DFT results

* Pd₅Fe [Cmmm, No. 65]: r2SCAN meta-GGA shear modulus 66 GPa, Young's modulus 177 GPa
* Ti₃N₂ [R3̄c, No. 167]: r2SCAN meta-GGA density 5.12 g/cm³, energy above competing phases 55 meV/atom, cohesive energy 6.35 eV/atom, states at Fermi level 0.39 per eV per atom